Computed values

SevenNet-l3i5 (machine-learned potential) predicts that MnPt4Ni5 (P4/m) has a volume of the conventional unit cell (10 atoms) of 131.3 Å³ and a volume per atom of 13.13 Å³.